First-principles data

We ran r²SCAN on EuAg4Sb2 [R-3m] and found that its reflectance dip wavelength is 430 nm and its reflectivity at the dip is 43 %.